Computed values

We ran r2SCAN on Bi2MgO4 in C2/m (at 300 K) and found that its lattice thermal conductivity κL in the a direction is 2.9 W/(m·K), its b-axis lattice thermal conductivity is 6.1 W/(m·K) and its κL along c is 2.8 W/(m·K). We ran r2SCAN on MgCr2Se4 in Fd-3m and found that its F_vib(50 K) is 35 meV/atom, its F_vib(100 K) is 32 meV/atom, its F_vib(200 K) is 15 meV/atom, its F_vib(298 K) is -12 meV/atom, its F_vib(600 K) is -137 meV/atom and its F_vib(1000 K) is -363 meV/atom. We ran r²SCAN+rVV10 on C9H18Cl4N3O2P3 in P-1 and found that its C–H nearest-neighbor distance is 1.09 Å, its C–O nearest-neighbor distance is 1.46 Å, its shortest C–C distance is 1.52 Å, its P–O nearest-neighbor distance is 1.57 Å, its P–N nearest-neighbor distance is 1.58 Å and its P–Cl nearest-neighbor distance is 2.00 Å. We ran r²SCAN+U on PtTiF4 in P21/m and found that its crystal density is 5.75 g/cc, its decomposition energy ΔEd (compound minus competing phases) is 80 meV/atom and its Fermi-level density of states is 0.24 per eV per atom. We ran HSE06 on Cs3CoCl5 in I4/mcm and found that its computed minimum direct band gap is 4.68 eV. When La2Al3Si4 in Cmce is calculated with r2SCAN, the Al–Si nearest-neighbor distance is 2.49 Å and the La–Si nearest-neighbor distance is 3.09 Å. We ran r2SCAN on Zr3Mn2Au in P4/mmm and found that its mean atomic volume is 19.3 Å^3/atom. When Ag7Ga2 in P-31m is calculated with r2SCAN (remark: metallic, and in good metals electrons carry most of the heat), the bulk/shear modulus ratio is 4.13, the longitudinal sound velocity vL is 3.66 km/s, the transverse elastic wave velocity vt is 1.57 km/s, the Debye-averaged speed of sound is 1.77 km/s, the θ_Debye is 205 K and the minimal lattice thermal conductivity (k_min) is 0.57 W/(m·K). When Co3Ni2 in P-3m1 is calculated with r²SCAN-L (remark: doubtful: it includes the strain energy of another functional's geometry), the ΔEf is 0.01 eV/atom. We ran r2SCAN on La5Si3O13 in P63/m and found that its bulk modulus K is 126 GPa. When PtGe3Ni2Si3 in Amm2 (at 8 gigapascals) is calculated with BLYP (remark: doubtful), the electronic density of states near the Fermi level (within about 0.2 eV) is 0.368 states/eV per atom. We ran r2SCAN on a P-for-Se substitution in AuGaSe2 in P42/m (1/16 substitution) and found that its substitutional energy is 1.72 eV. We ran r²SCAN+rVV10 on CsAgHgCl4 in P21/m and found that its computed minimum direct band gap is 1.98 eV and its computed SOC-corrected band gap is 1.95 eV. When Na3AgH4 in Pmn21 is calculated with r2SCAN, the electric field gradient Vzz at Ag is 1.35 ×10²¹ V/m² and the EFG asymmetry parameter η at the Ag site is 0.86. When a neutral Pb-on-Te antisite in rock-salt PbTe in Fm-3m (32-atom cell) is calculated with r2SCAN, the average outward relaxation of the first-neighbor shell around the defect is 0.009 Å and the largest host-atom relaxation distance is 0.010 Å. When Sc2InS4 in Fd-3m is calculated with r²SCAN, at 300 K with vibrations, the V(300 K) from r2SCAN with phonon contributions is 22.97 Å^3/atom. We ran PBEsol on CaMgO4 in R-3 (P-1 site ordering, fraction of unlike pairs = 50%) and found that its mh* (harmonic average over directions) is 1.879 m_e and its total energy with respect to the P21/c-ordered phase is 25.94 meV/atom. When La2RhCuAu in P21/m is calculated with r2SCAN, the C44 is 15.0 GPa, the C55 is 20.6 GPa, the C66 is 24.5 GPa, the C15 is 4.6 GPa, the C25 is -4.9 GPa and the C35 is -6.4 GPa. We ran r²SCAN+DMFT at 600 K with J = 0.53 eV and a fixed double counting, paramagnetic on Mo3Fe in Pm-3n (j: 0.53, double counting: fixed, bands: r2scan, kelvin: 600) and found that its DMFT-calculated electronic gap of the paramagnet is 0.0 eV, its DMFT mass enhancement is 1.40, its DMFT electronic specific heat coefficient per formula unit is 19.9 mJ/(mol K²), its largest screened local moment along one axis from paramagnetic DMFT is 0.62 μ_B and its largest DMFT instantaneous on-site magnetic moment (z component) is 1.82 μ_B. We ran r2SCAN on Hf2TaGa2 in P4/mbm and found that its magnitude of ms(Ta) with SOC is 0.36 μ_B. We ran r2SCAN on C6H22Br4N2Sn in P-1 (at 1 gigapascals) and found that its electron effective mass is 1.02 m_e. We ran Boltzmann equation in the hybrid HSE06 on Ca2LaRuO6 in Pc and found that its coherence fraction κC/κL at 300 K (HSE06, BTE) is 23.36 % and its mode-averaged phonon linewidth normalized by frequency at 300 K with the HSE06 hybrid functional is 3.4 %. We ran HSE06 on Rb4Na2AsP in P-6m2 and found that its min. optical phonon freq. at Γ (imag. as negative) is 47.32 cm⁻¹. When amorphous Si62P30Y8 oxide is calculated with r²SCAN+rVV10 (remark: a learned potential made the glass), the electronic dielectric constant εel is 2.30 and the total static dielectric constant is 4.67.